Simulation summary

amorphous 62.3HfO<sub>2</sub>-22.7Y<sub>2</sub>O<sub>3</sub>-7.1Al<sub>2</sub>O<sub>3</sub>-7.8TiO<sub>2</sub> (mol%)
functional: r²SCAN+rVV10
remark: a learned potential made the glass
volumetric mass density: 7.14 g/cm³

Nb2Se3 [P21/m]
functional: DFT (r2SCAN)
crystal density: 6.80 g/cm³
energy above the convex hull of competing phases: 38 meV atom⁻¹
cohesive energy (E<sub>coh</sub>): 5.09 eV/atom
electronic DOS g(E<sub>F</sub>): 0.40 per eV per atom
expt.: density 7.012 g/cm³ (Mo2S3 type, X-ray density, X-ray diffraction)

Ti6ZnSb [Pm-3]
functional: DFT (PBEsol)
crystal density: 6.01 g/cm³
energy above the convex hull of competing phases: 21 meV atom⁻¹
electronic DOS g(E<sub>F</sub>): 1.45 per eV per atom

NaBaLaWO<sub>6</sub> [F-43m, cubic]
functional: DFT (r2SCAN)
crystal density: 6.121 g/cm³
mean NN distance: 2.192 Å
unit-cell parameter a: 8.565 Å
average nearest-neighbor distance at the 6-coordinate La site: 2.355 Å

Ti<sub>2</sub>TaFe<sub>4</sub>Ru<sub>2</sub>Ge<sub>3</sub> [I4/mmm, tetragonal]
functional: DFT (r2SCAN)
crystal density: 9.86 g/cm³
energy above the convex hull of competing phases: 95 meV atom⁻¹
cohesive energy (E<sub>coh</sub>): 5.38 eV/atom
electronic DOS g(E<sub>F</sub>): 0.15 per eV per atom

CoBe<sub>3</sub> [Fm-3m, cubic]
functional: DFT (r2SCAN)
crystal density: 4.35 g/cm³
energy above the convex hull of competing phases: 86 meV atom⁻¹
cohesive energy (E<sub>coh</sub>): 4.17 eV/atom
electronic DOS g(E<sub>F</sub>): 0.41 per eV per atom

Sb2Po2Te [R-3m]
functional: r²SCAN+D4
crystal density: 7.66 g/cm³
energy above the convex hull of competing phases: -21 meV atom⁻¹
electronic DOS g(E<sub>F</sub>): 0.00 per eV per atom

SrCuGe<sub>2</sub> [Cmcm, orthorhombic]
functional: DFT (r2SCAN)
crystal density: 5.947 g/cm³
mean NN distance: 2.658 Å
unit-cell parameter a: 4.461 Å
unit-cell edge length b: 17.87 Å
c-axis lattice parameter: 4.154 Å
mean nearest-neighbour (NN) distance of strontium for a coordination number of 15: 3.360 Å

ordered Ba<sub>0.5</sub>Sr<sub>0.5</sub>InSnH [Pc, monoclinic], m/n superlattice, m = 2, n = 2
functional: hybrid DFT (HSE06)
crystal density: 5.589 g/cm³
mean NN distance: 2.350 Å
unit-cell parameter a: 5.347 Å
unit-cell edge length b: 9.429 Å
c-axis lattice parameter: 8.179 Å
β angle of the conventional unit cell: 90.01 °

FrRbK<sub>2</sub>OBr<sub>2</sub> [I4mm, tetragonal]
functional: DFT (r2SCAN)
crystal density: 3.773 g/cm³
mean NN distance: 2.921 Å
unit-cell parameter a: 5.268 Å
c-axis lattice parameter: 17.84 Å
average nearest-neighbor distance at the 9-coordinate Br site: 3.657 Å

Li<sub>2</sub>HgGeSe<sub>2</sub>S<sub>2</sub> [C2, monoclinic]
functional: DFT (r2SCAN)
crystal density: 4.62 g/cm³
energy above the convex hull of competing phases: 7 meV atom⁻¹
cohesive energy (E<sub>coh</sub>): 3.11 eV/atom

K<sub>2</sub>Na<sub>2</sub>TlHg<sub>2</sub>VS<sub>8</sub> [P2, monoclinic]
functional: r²SCAN+rVV10
crystal density: 4.31 g/cm³
energy above the convex hull of competing phases: 43 meV atom⁻¹
cohesive energy (E<sub>coh</sub>): 3.21 eV/atom

Mo<sub>4</sub>Rh<sub>2</sub>CoNi [Pmm2, orthorhombic], m/n superlattice, m = 1, n = 1
functional: DFT (r2SCAN)
crystal density: 10.72 g/cm³
mean NN distance: 2.640 Å
unit-cell parameter a: 4.337 Å
unit-cell edge length b: 5.329 Å
c-axis lattice parameter: 4.741 Å
mean nearest-neighbour (NN) distance of nickel for a coordination number of 12: 2.685 Å

ordered Sn<sub>2</sub>HgSe<sub>0.5</sub>STe<sub>1.5</sub> [Pm, monoclinic]
functional: hybrid DFT (HSE06)
crystal density: 6.399 g/cm³
mean NN distance: 2.726 Å
unit-cell parameter a: 7.638 Å
unit-cell edge length b: 4.390 Å
c-axis lattice parameter: 11.13 Å
β angle of the conventional unit cell: 102.8 °

D019 Mg<sub>0.75</sub>Cd<sub>0.25</sub>
functional: DFT (r2SCAN)
crystal density: 3.63 g/cm³
energy above the convex hull of competing phases: -8 meV atom⁻¹
cohesive energy (E<sub>coh</sub>): 1.63 eV/atom
electronic DOS g(E<sub>F</sub>): 0.28 per eV per atom

Ba<sub>3</sub>NF<sub>3</sub> [P2<sub>1</sub>/m, monoclinic]
functional: DFT (r2SCAN)
crystal density: 5.02 g/cm³
energy above the convex hull of competing phases: 41 meV atom⁻¹
cohesive energy (E<sub>coh</sub>): 4.79 eV/atom

RuO<sub>3</sub> (ruthenium trioxide) [R-3c, rhombohedral]
functional: DFT (r2SCAN)
crystal density: 5.65 g/cm³
energy above the convex hull of competing phases: 134 meV atom⁻¹
cohesive energy (E<sub>coh</sub>): 4.48 eV/atom
electronic DOS g(E<sub>F</sub>): 0.44 per eV per atom

Ti<sub>5</sub>RhSb<sub>3</sub> [P6<sub>3</sub>/mcm, hexagonal]
functional: DFT (PBEsol)
crystal density: 7.48 g/cm³
energy above the convex hull of competing phases: 56 meV atom⁻¹
electronic DOS g(E<sub>F</sub>): 0.98 per eV per atom

Si<sub>3</sub>B<sub>4</sub> [P-1, triclinic]
functional: DFT (r2SCAN)
crystal density: 2.43 g/cm³
energy above the convex hull of competing phases: 79 meV atom⁻¹
cohesive energy (E<sub>coh</sub>): 5.49 eV/atom
electronic DOS g(E<sub>F</sub>): 0.03 per eV per atom

Ba<sub>5</sub>Zn<sub>4</sub> [C2/m, monoclinic]
functional: DFT (r2SCAN)
crystal density: 4.80 g/cm³

La<sub>5</sub>Ti<sub>5</sub>O<sub>17</sub> [Pnnm, orthorhombic]
functional: r²SCAN+U
crystal density: 5.86 g/cm³

PbZr<sub>4</sub>Se<sub>8</sub> [R-3m, rhombohedral]
functional: r²SCAN+rVV10
crystal density: 5.63 g/cm³
energy above the convex hull of competing phases: 41 meV atom⁻¹
cohesive energy (E<sub>coh</sub>): 5.15 eV/atom
electronic DOS g(E<sub>F</sub>): 0.39 per eV per atom

amorphous 86.9In<sub>2</sub>O<sub>3</sub>·13.1ZnO
functional: r²SCAN+rVV10
remark: a learned potential made the glass
mass per unit volume: 6.777 g/cm³
Young's modulus (Y): 105.529 GPa
mean coordination of the cations: 5.490
bond length (mean): 2.152 Å
formation energy: -1.756 eV/atom

MgHgTeSe [R3m]
functional: r²SCAN+rVV10
crystal density: 5.88 g/cm³
energy above the convex hull of competing phases: 98 meV atom⁻¹
cohesive energy (E<sub>coh</sub>): 2.66 eV/atom